Calculated properties

Within PBEsol+DMFT, V2Al [I4/mcm] is found to have an electronic specific heat coefficient Cel/T of 12.606 mJ/(mol K²).

Within PBEsol+DMFT, AuNiS2 [P6_3/mmc] is found to have an electronic specific heat coefficient Cel/T of 9.424 mJ/(mol K²).

Within PBEsol+DMFT, TiTe (titanium(II) telluride) [Pnma] is found to have an electronic specific heat coefficient Cel/T of 5.350 mJ/(mol K²).

Rh3PtAl4 [Pmmm] was studied in PBEsol+DMFT, where its electronic specific heat coefficient Cel/T equals 4.840 mJ/(mol K²).